compound  space group  case  method  remark  (S²σ/τ)_max at room temperature subject to abs(S) ≥ 100 μV/K [×10¹⁰ W/(m K² s)]
Hg2Ge2As3P  C2, #5  electron transport  r2SCAN + spin-orbit coupling  The undoped crystal's own electrons and holes change the coefficient by 10 μV/K or more up to 10¹⁸ per cm³ at 300 K, up to 10¹⁹ at 600 K and up to 10¹⁹ at 900 K, and the second set's often at heavier doping and lower temperature too. Those values hang on the gap, and on giving electrons and holes the same relaxation time. r2SCAN usually makes a gap too narrow. HSE06 gives these bands a gap of 0.04 eV  0.99